First-principles data

[r2SCAN+rVV10] trigonal ZnGeTe [P3m1, No. 156], using the HgGeTe cell parameters (remark: doubtful): mean distance to the nearest neighbour = 2.895 Å, mean distance from the Zn site to its 6 nearest neighbours = 3.073 Å
[r2SCAN+U and HSE06] monoclinic CrGaO3 [C2/c, No. 15]: static permittivity = 9
[Boltzmann equation in r2SCAN] Mg3ZnS4 [I-42m]: share of the lattice thermal conductivity that is tunnelling between modes at 300 K by the Boltzmann equation in r2SCAN = 1.22 %, ratio of the best direction's lattice thermal conductivity to the worst's at 300 K by the Boltzmann equation in r2SCAN = 1.09, lattice thermal conductivity in r2SCAN at 300 K in the worst direction = 15.2 W/(m K), mean width of the phonons, as a share of their frequency, at 300 K by the Boltzmann equation in r2SCAN = 0.76 %, mean lattice thermal conductivity at 300 K by the Boltzmann equation in r2SCAN = 16.15 W/(m K)
[DD-RSH-CAM] cubic HfCa6O8 [Fm-3m, No. 225], Hf self-interstitial (Hf_i) (remark: further charges may be stable): transition level above valence band (+4/+3) = 5.31 eV, transition level below conduction band (+4/+3) = 2.46 eV, transition level above valence band (+1/0) = 6.02 eV, transition level below conduction band (+1/0) = 1.75 eV
[r²SCAN] tetragonal AuAg3Sc4 [P4/mmm, No. 123]: unscreened plasma energy of free electrons = 5.19 eV, least unscreened plasma energy over polarisations = 4.99 eV, lowest plasmon = 11.12 eV, plasmonic quality −ε1/ε2 at 633 nm = 0.40, sunlight absorbed by an opaque piece = 41 %, daylight through a 10 nm film = 55 %
[HSE06 with spin–orbit coupling] BaAu2SnS4 [C2221], electrons: Seebeck coefficient at 900 K (doping 1e+18 per cm³) = -532 μV/K, Seebeck coefficient at 900 K (doping 1e+19 per cm³) = -336 μV/K, Seebeck coefficient at 900 K (doping 1e+20 per cm³) = -161 μV/K, Seebeck coefficient at 900 K (doping 1e+21 per cm³) = -58 μV/K
[r2SCAN+rVV10] tetragonal InCsCl2F2 [P4/mmm, No. 123]: energy above hull = 29 meV/atom, cohesive energy = 3.70 eV/atom, density = 3.94 g/cm³
[r²SCAN] HfGaAl6 [Cmmm]: volume = 17 Å³/atom